We ran r2SCAN on WHfBaN4 (space group P21/m) and found that its me* is 1.50 m_e. We ran r2SCAN+U on PuTlK2Br6 (space group P21/c) and found that its spontaneous magnetization is 0.16 T. When a lithium substitutional on strontium in BiSrO2Br (space group Cmcm) is calculated with r2SCAN with HSE06 band edges (remark: further charges may be stable), the (+/-) defect level above the top of the valence band is 0.21 eV and the (+/-) defect level below the bottom of the conduction band is 4.05 eV. When ScPd2In2 (space group R-3m) is calculated with r2SCAN, the CIE 1976 lightness is 78, the CIELAB red-green coordinate a* is 2, the b* is 9 and the CIELAB chroma C* is 10. We ran HSE06 on iron in an interstitial position in sphalerite zinc telluride and found that its E_ZPL (electron capture, initial charge +2) is 1.99 eV, its reorganization energy for electron capture by the q = +2 defect is 0.16 eV, its mean energy of the phonons coupled to electron capture by a center of charge +2 is 20 meV and its emission peak energy for radiative electron capture in charge state +2 is 1.83 eV. We ran PBEsol on RuBaN3 (space group Cmcm) and found that its average volume per atom is 15.6 Å3/atom. We ran r2SCAN+rVV10 on the (010) surface of ZnBaCl4 (space group Pbcn) (terminated by 2 Cl over Zn, from the bulk band edges) and found that its E_vac − E_CBM is 2.51 eV. When a strontium substitutional on barium in double perovskite barium indium tantalate (1 in 8) is calculated with vdW-DF3-opt2, the energy of substitution is 0.28 eV. When α-zirconium (space group P63/mmc) is calculated with r2SCAN, the sum of the elastic compliance constants s11 and s12 at 0 K is 5.90 1/TPa, the compliance coefficient S13 (0 K) is -2.19 1/TPa and the compliance coefficient S33 (0 K) is 7.58 1/TPa. We ran r2SCAN on Zr3NaC2O2 (space group R-3m) and found that its average volume per atom is 12.7 Å3/atom. We ran r2SCAN+rVV10 on GaKGe2F8 (space group P-1) and found that its formation energy is -2.60 eV/atom. We ran r2SCAN on YMg11Ag (space group C2/m) and found that its Y 4d partial density of states at the Fermi level per eV per Y atom is 1.36 and its Ag 4d partial density of states at the Fermi level per eV per Ag atom is 0.024.